DFT results

When FeIr4Ni2Pd (Pm, no. 6) is calculated with PBEsol, the net magnetization is 0.39 Bohr magnetons per atom.
When Eu2Ir2O7 (Fd-3m, no. 227) is calculated with r²SCAN, the interband contribution to ε_2 at 0.5 eV is 36, the interband contribution to ε_2 at 0.75 eV is 20, the interband contribution to ε_2 at 1 eV is 11, the interband contribution to ε_2 at 1.25 eV is 3.4, the interband contribution to ε_2 at 1.5 eV is 2.7 and the interband contribution to ε_2 at 2 eV is 0.08.
We ran r2SCAN shifted to the HSE06 gap on Tl2CeU3O12 (R-3m, no. 166) and found that its refractive index for 589 nm light polarised normal to the c axis is 2.11 and its index of refraction for c-polarized light (589 nm) is 2.15.
We ran r2SCAN+rVV10 on rhombohedral GeTe(11-20) covered by zinc-blende AlSb(110) and found that its work of separation is 0.98 J/m^2, its shortest nearest-neighbour distance across the interface is 2.67 angstrom and its interface dipole is -0.06 eV.
We ran LDA on the BaFe2Se4 (100) surface (I4/m, no. 87) (film thickness 11.5 Å) and found that its density of states within about 0.2 eV of the Fermi energy is 1.055 states/eV per atom, its spin polarization near E_F is 9.30 % and its highest spin moment of any atom is 1.804 Bohr magnetons.
We ran r²SCAN on YSn (Cmcm) and found that its bare conduction-electron plasma energy E_p is 3.64 eV, its lowest of the three principal unscreened plasma energies is 2.21 eV, its lowest plasmon frequency is 13.69 eV, its α_s (opaque sample) is 52 %, its visible light transmittance of a 10 nm film is 30 % and its width of the hyperbolic region is 0.00 eV.
We ran r²SCAN on Sr2Al2SiO7 (P21) and found that its ΔE_hull is 0.0 meV atom⁻¹, its E_coh is 6.27 eV/atom and its calculated density is 3.79 g/cm^3.
When RuRhPd2 (R3m) is calculated with r²SCAN, the width of the hyperbolic region is 0.00 eV and the mean ε2 over 800–2500 nm (interband only, no Drude term) is 76.
When Sc4Ir2Tl (R-3m, no. 166) is calculated with N12, the volume is 19.6 Å³/atom.
When hole carriers in NaCu3Te2 (R-3m, no. 166) is calculated with HSE06 with spin–orbit coupling, the peak τ-scaled power factor σS²/τ at 600 K under the constraint abs(S) ≥ 100 μV K⁻¹ is 8.7 ×10¹⁰ W/(m K² s).
When a neutral Vac(Si) center in Sr-åkermanite (strontium magnesium disilicate) (Si-rich growth conditions) is calculated with r²SCAN, the defect formation enthalpy ΔH_f is 12.65 eV.
When IrNiCu2 (Pmm2, no. 25) is calculated with PBEsol, the lowest zone-centre optic mode frequency (negative when imaginary) is 107.4 cm-1, the electron-phonon coupling parameter is 0.334 and the mean free path l_e of conduction electrons at room temperature is 5.348 nm.
When Si5C (I-4m2, no. 119) is calculated with GFN1-xTB (tight binding), the density of states within about 0.2 eV of the Fermi energy is 0.065 states/eV per atom.
We ran r²SCAN on NaHg2O2I (P6222, no. 180) and found that its shortest Hg–O distance is 2.04 angstrom, its shortest Na–O distance is 2.42 angstrom and its shortest Hg–I distance is 3.35 angstrom.
We ran r2SCAN+rVV10 on tetragonal Ca4Sb2O(001) covered by C49 ZrSi2(010) (remark: this method failed a lab check: work of separation) and found that its work of separation is 1.07 J/m^2.
When amorphous Si67La20Zr13 oxide is calculated with r2SCAN+rVV10 (remark: a learned potential made the glass), the mass density (ρ) is 3.61 g/cm^3.
When La3CuO6 (Cmc21, no. 36) is calculated with r²SCAN, the c-axis hole effective mass is 1.7 mₑ, the m_h* along b is 28 mₑ and the hole effective mass along the a axis is 37 mₑ.
When Y4HfTi3O14 (R-3m) is calculated with SevenNet-0+D3(BJ) (machine-learned potential), the enthalpy of formation is -3.49 eV/atom.
We ran r²SCAN on ZrTi3 (Cmcm, no. 63) and found that its electronic DOS at the Fermi energy is 0.87 per eV per atom.
We ran r2SCAN+rVV10 on Na2InUTe4 (P2/m, no. 10) and found that its calculated band gap including spin-orbit coupling is 0.00 eV.
We ran r2SCAN+rVV10 with HSE06 band edges on tetragonal Cu2CdGeSe4(001)/cubic AlAs(110), lattice match 2 and found that its hole barrier from Cu2CdGeSe4 into AlAs is 0.632 eV and its electron barrier from AlAs into Cu2CdGeSe4 is -0.520 eV.
When Ta2Si (P-62m) is calculated with r²SCAN, the net magnetization is 0.00 Bohr magnetons per atom.
When ScRhAl2 (Cmcm, no. 63) is calculated with r²SCAN, the 450 nm reflectance is 47 %, the 550 nm reflectance is 50 %, the 633 nm reflectance is 57 % and the 650 nm reflectance is 58 %.
When the AuSi2P3 (110) surface (Cmc21, no. 36) is calculated with r²SCAN, the valence band maximum below the vacuum level is 5.55 eV.